According to N12, the neutral Sc vacancy in Co2Sc2Si in C2/m, #12 (35-atom cell, μi = μi(pure element)) (remark: doubtful: it includes the strain energy of another functional's geometry) has a formation energy of 3.82 eV.

At the r2SCAN level, ZnPd2Sc3 in P4/mmm, #123 shows a mean Bader charge (Sc) of 1.55 e, a mean Bader charge (Pd) of -1.68 e and a mean Bader charge (Zn) of -1.30 e.

At the r2SCAN level, the neutral Co vacancy in Ga2CoHf6 in P-62m, #189 (Co-rich limit) shows a formation energy of 1.53 eV.

At the r2SCAN level, Sc2Te in P63/mmc, #194 shows a formation energy of -0.73 eV per atom.

According to r2SCAN, Sn4IrNiCa2 in Amm2, #38 has a plasma frequency of 4.08 eV, a rms Fermi velocity of 6.09 ×10⁵ m/s, a resistivity times mean free path of 18.9 ×10⁻¹⁶ Ω m², a lowest plasma frequency of 3.63 eV, a highest plasma frequency of 4.33 eV and a resistivity times mean free path along best axis of 15.9 ×10⁻¹⁶ Ω m².

According to HSE06, Mg2CaP2 in P-3m1, #164 has a net magnetic moment of 0.00 μB per atom.

According to r2SCAN+U, Fr2NaCoF6 in C2/m has a field gradient Vzz (Na) of -0.27 ×10²¹ V/m², a field gradient's asymmetry (Na) of 0.30, a quadrupole coupling size (Na) of 0.678 MHz and a highest NQR line (Na) of 0.344 MHz.

At the r2SCAN+DMFT at 600 K with a fixed double counting, paramagnetic level, Fe6Ge2Si in P-62m, #189 shows a paramagnet's gap by DMFT of 0.0 eV, a largest instantaneous local moment along one axis by DMFT of 2.26 μB and a paramagnet's largest lasting local moment along one axis by DMFT of 1.72 μB.

According to r2SCAN with HSE06 band edges, the O vacancy in Zr7Sr2O16 in R-3, #148 (Wyckoff 6c, x = 0, y = 0, z = 0.43, in the chemical potential limit that most favors the defect) (remark: further charges may be stable) has a formation energy with Fermi level at valence band top (charge +2) of -7.58 eV, a formation energy with Fermi level at valence band top (charge +1) of -3.35 eV and a formation energy with Fermi level at valence band top (charge 0) of 0.68 eV.

According to r2SCAN, Sc7In3N2 in Cmmm has an electrons per atom (filled shells, Sc 3d) of 1.7, a band centre from the Fermi level (filled shells, Sc 3d) of -2.12 eV, an electrons per atom (filled shells, In 5s) of 1.2, a band centre from the Fermi level (filled shells, In 5s) of -6.11 eV, an electrons per atom (filled shells, In 5p) of 2.7 and a band centre from the Fermi level (filled shells, In 5p) of -2.13 eV.

According to r2SCAN and r2SCAN+rVV10, Au2GeS3 in Cmc21 has a highest polar longitudinal frequency of 423 cm-1.

According to r2SCAN+rVV10, a film of Cr(110) (Im-3m) on CoSi2(110) (Fm-3m) has a work of separation of 4.10 J/m², a shortest distance across of 2.45 Å and a contact potential of -0.545 eV.

At the r2SCAN with HSE06 band edges level, the Ag vacancy in AgBaSeF in P4/nmm, #129 shows a transition level above valence band (0/-1) of 0.07 eV and a transition level below conduction band (0/-1) of 2.19 eV.

At the r2SCAN level, CoMnSrP2 in I-4m2, #119 shows a lowest optical phonon at the zone centre (negative if imaginary) of 116.7 cm⁻¹.

According to r2SCAN+rVV10 shifted to the HSE06 gap, NbLiCs2Se4 in Fddd, #70 has a refractive index at long wavelengths of 2.16, an electronic permittivity of 4.65, a refractive index at 589 nm of 2.32, a birefringence at long wavelengths of 0.067, a birefringence at 589 nm of 0.113 and an onset of direct absorption at 1 per μm of 2.94 eV.

According to PBEsol, TaNa3SeS3 in Cm, #8 has a formation energy of -1.04 eV per atom.

At the r2SCAN level, Mn3GaC in Cmcm shows a bulk modulus of 136 GPa.

At the r2SCAN level, NaBrO3 in P213 shows a mean phonon frequency (Na) of 171 cm-1, a mean phonon frequency (Br) of 261 cm-1 and a mean phonon frequency (O) of 394 cm-1.

At the r2SCAN level, Mn3As2 in P-3m1, #164 shows a formation energy of -0.41 eV per atom.

At the r2SCAN+rVV10 shifted to the HSE06 gap level, Na3ErBi2Se6 in C2/m shows a refractive index at long wavelengths of 2.86, an electronic permittivity of 8.20, a refractive index at 589 nm of 3.23, a birefringence at long wavelengths of 0.243, a birefringence at 589 nm of 0.385 and an onset of direct absorption at 1 per μm of 2.88 eV.

According to r2SCAN+rVV10, MgIn2SnAs4 in I-42m has an electron density of states mass of 0.055 m_e, an effective density of conduction states at 300 K of 3.2e+17 per cm³, a distance to the next conduction band of 1.12 eV, a hole mass of 0.49 m_e, a hole density of states mass of 1.2 m_e and an effective density of valence states at 300 K of 3.5e+19 per cm³.

According to r2SCAN, SnO4Se in Ima2, #46 has a rms displacement along one axis at 298 K (Sn) of 0.075 Å, a rms displacement along one axis at 298 K (Se) of 0.086 Å and a rms displacement along one axis at 298 K (O) of 0.123 Å.

According to r2SCAN+D3(BJ), a 2D slab of GaBNP in C2/m, #12 (5-layer stack) has a cleavage energy of 0.50 J/m².

According to r2SCAN+rVV10, 237Np Mössbauer spectroscopy of Np2CdCs2S6 in C2/m, #12 has an isomer shift against NpAl2 (Np) of -4 mm/s.

According to r2SCAN + spin-orbit coupling, holes in Cs3B12H12Br in R-3m, #166 has a Seebeck coefficient at 300 K (doping 1e+18 per cm³) of 713 μV/K, a Seebeck coefficient at 300 K (doping 1e+19 per cm³) of 515 μV/K, a Seebeck coefficient at 300 K (doping 1e+20 per cm³) of 317 μV/K and a Seebeck coefficient at 300 K (doping 1e+21 per cm³) of 125 μV/K.

At the r2SCAN with HSE06 band edges level, antisite As on the Ga sublattice in CuAu-ordered AlGaAs2 shows a transition level above valence band (+2/+1) of 0.38 eV, a transition level below conduction band (+2/+1) of 1.46 eV, a transition level above valence band (+1/0) of 0.82 eV and a transition level below conduction band (+1/0) of 1.03 eV.

At the r2SCAN level, Cs3AlGe2O7 in C2/c (at 300 K) shows a frequency below which heat is carried (50%) of 33 cm-1 and a frequency below which heat is carried (90%) of 359 cm-1.

According to HSE06, Ag2InYBa2S2Se4 in C2/m, #12 has a mean electron effective mass of 0.24 electron masses.

According to HSE06, KTl(SH)2 in I4/m has a theoretical least direct gap of 2.75 eV, a theoretical band gap with spin-orbit coupling of 2.48 eV and a theoretical least direct gap with spin-orbit coupling of 2.49 eV.

According to r2SCAN, Ba2RbP5O15 in Pc, #7 has a formation energy of -2.67 eV per atom.

According to r2SCAN, Zn2Ag3Mg3 in Immm, #71 has an interband ε2 (0.5 eV) of 56, an interband ε2 (0.75 eV) of 21, an interband ε2 (1 eV) of 21, an interband ε2 (1.25 eV) of 17, an interband ε2 (1.5 eV) of 22 and an interband ε2 (2 eV) of 19.

According to r2SCAN, SrSiTeO6 in P312, #149 has an elastic constant (C11) of 293 GPa, an elastic constant (C12) of 116 GPa, an elastic constant (C13) of 57.4 GPa, an elastic constant (C33) of 145 GPa, an elastic constant (C44) of 48.0 GPa and an elastic constant (C15) of -22.1 GPa.